First-principles data

Mg₂TcO₄ in Imm2 by DFT (r2SCAN) → shear modulus of elasticity 67 GPa, elastic modulus (E) 174 GPa
IrCuGa in P6̄m2 by DFT (r2SCAN) → Cu quadrupolar asymmetry parameter ηQ 0.00, gallium electric field gradient (Vzz) 7.42 ×10²¹ V/m², Ga quadrupolar asymmetry parameter ηQ 0.00